DFT results

| Compound | Symmetry | Method | Result |
|---|---|---|---|
| Ge2Sb2S5 | Cm, #8 | GGA-PBEsol | cell volume 402.3 Å³; number of formula units Z 2 |
| BaBi3 | Pm-3m, #221 | r2SCAN+rVV10 | cell volume 133.3 Å³; number of formula units Z 1; volume per atom 33.33 Å³ |
| Li6Hg2S5 | Fmm2, #42 | r²SCAN | cell volume 1107 Å³; number of formula units Z 4 |
| YbFeIn2 | Cmcm, #63 | r²SCAN | cell volume 350.6 Å³; number of formula units Z 4 |